Fe4Al3 [I4/mmm] was studied in DFT (r2SCAN) (remark: metallic, and in good metals electrons carry most of the heat), where its electronic thermal conductivity by Wiedemann Franz at 300 K (PBEsol) equals 14 W/(m K), its bulk over shear modulus equals 1.88, its longitudinal sound speed equals 6.53 km/s, its transverse sound speed equals 3.64 km/s, its mean sound speed equals 4.06 km/s, its Debye temperature equals 517 K and its minimum lattice thermal conductivity equals 1.4 W/(m K).